| Crystal | Space group | Method | Result |
|---|---|---|---|
| Mg5Ni2Ga12 | Cmmm, #65 | r²SCAN | average Bader volume per Mg atom 6.4 Å^3; average Bader volume per Ni atom 14.7 Å^3; average Bader volume per Ga atom 21.4 Å^3 |
| Na2TlUCl6 | R3, #146 | r²SCAN+U | average Bader volume per Na atom 9.5 Å^3; average Bader volume per Tl atom 33.4 Å^3; average Bader volume per U atom 22.6 Å^3; average Bader volume per Cl atom 35.9 Å^3 |
| La3Bi2Se | Immm, #71 | r²SCAN+rVV10 | average Bader volume per La atom 24.8 Å^3; average Bader volume per Bi atom 45.5 Å^3; average Bader volume per Se atom 36.4 Å^3 |
| Ti3Se3S | P6_3/m, #176 | r²SCAN | average Bader volume per Ti atom 10.0 Å^3; average Bader volume per Se atom 28.9 Å^3; average Bader volume per S atom 20.5 Å^3 |
| C15H14O2S | P-1 | r²SCAN+rVV10 | average Bader volume per C atom 10.2 Å^3; average Bader volume per H atom 6.3 Å^3; average Bader volume per O atom 15.1 Å^3; average Bader volume per S atom 25.2 Å^3 |
| C16H18ClNO3 | P2_1, #4 | r²SCAN+rVV10 | average Bader volume per C atom 10.1 Å^3; average Bader volume per H atom 5.6 Å^3; average Bader volume per O atom 16.0 Å^3; average Bader volume per N atom 13.3 Å^3; average Bader volume per Cl atom 32.5 Å^3 |
| CaSnIrO6 | P-31c, #163 | r²SCAN | average Bader volume per Ca atom 12.4 Å^3; average Bader volume per Sn atom 10.2 Å^3; average Bader volume per Ir atom 10.6 Å^3; average Bader volume per O atom 14.4 Å^3 |
| Ag5SbO4 | C2/m, #12 | r²SCAN | average Bader volume per Ag atom 17.2 Å^3; average Bader volume per Sb atom 9.2 Å^3; average Bader volume per O atom 11.6 Å^3 |
| MgInSn | I4mm, #107 | r²SCAN | average Bader volume per Mg atom 8.5 Å^3; average Bader volume per In atom 31.1 Å^3; average Bader volume per Sn atom 33.8 Å^3 |
| Tl3ScPu2S6 | C2/m, #12 | r²SCAN+rVV10 | average Bader volume per Tl atom 29.4 Å^3; average Bader volume per Sc atom 10.5 Å^3; average Bader volume per Pu atom 20.3 Å^3; average Bader volume per S atom 27.9 Å^3 |
| LiSi2As3 | Cc, #9 | r²SCAN | average Bader volume per Li atom 3.5 Å^3; average Bader volume per Si atom 14.2 Å^3; average Bader volume per As atom 32.1 Å^3 |
| SrPbCl4 | I4_1/amd, #141 | r²SCAN+rVV10 | average Bader volume per Sr atom 18.6 Å^3; average Bader volume per Pb atom 23.4 Å^3; average Bader volume per Cl atom 30.5 Å^3 |
| CsCu2Br2Cl | Cmcm, #63 | r²SCAN+rVV10 | average Bader volume per Cs atom 37.0 Å^3; average Bader volume per Cu atom 13.9 Å^3; average Bader volume per Br atom 35.4 Å^3; average Bader volume per Cl atom 25.4 Å^3 |
| SrRu2O6 | P-31m, #162 | r²SCAN | average Bader volume per Sr atom 17.6 Å^3; average Bader volume per Ru atom 10.0 Å^3; average Bader volume per O atom 14.4 Å^3 |
| YMnIr | Imma | r²SCAN | average Bader volume per Y atom 14.7 Å^3; average Bader volume per Mn atom 14.6 Å^3; average Bader volume per Ir atom 24.6 Å^3 |
| YAg2Zn3 | P6/mmm, #191 | r²SCAN | average Bader volume per Y atom 16.9 Å^3; average Bader volume per Ag atom 20.0 Å^3; average Bader volume per Zn atom 16.9 Å^3 |
| BaPb2As2 | R-3m, #166 | r²SCAN+rVV10 | average Bader volume per Ba atom 27.8 Å^3; average Bader volume per Pb atom 31.4 Å^3; average Bader volume per As atom 33.9 Å^3 |
| Ag2GaAlO4 | P-3m1 | r²SCAN | average Bader volume per Ag atom 17.1 Å^3; average Bader volume per Ga atom 6.8 Å^3; average Bader volume per Al atom 3.3 Å^3; average Bader volume per O atom 11.9 Å^3 |
| Ba3Pt7Sn2 | R-3m | r²SCAN | average Bader volume per Ba atom 23.4 Å^3; average Bader volume per Pt atom 22.6 Å^3; average Bader volume per Sn atom 17.0 Å^3 |
| Ag4CuSe4 | P1, #1 | r²SCAN+rVV10 | average Bader volume per Ag atom 20.3 Å^3; average Bader volume per Cu atom 13.6 Å^3; average Bader volume per Se atom 25.6 Å^3 |
| Sr4Ru4O11 | P1 | r²SCAN | average Bader volume per Sr atom 15.7 Å^3; average Bader volume per Ru atom 12.5 Å^3; average Bader volume per O atom 11.8 Å^3 |
| NiRhZn | P-3m1 | r²SCAN | average Bader volume per Ni atom 11.3 Å^3; average Bader volume per Rh atom 15.7 Å^3; average Bader volume per Zn atom 10.6 Å^3 |
| Rb4Cl3F | Cmmm, #65 | r²SCAN+rVV10 | average Bader volume per Rb atom 28.4 Å^3; average Bader volume per Cl atom 38.3 Å^3; average Bader volume per F atom 22.2 Å^3 |
| NiCoGaO4 | P4122 | r²SCAN+U | average Bader volume per Ni atom 8.2 Å^3; average Bader volume per Co atom 7.1 Å^3; average Bader volume per Ga atom 8.8 Å^3; average Bader volume per O atom 10.9 Å^3 |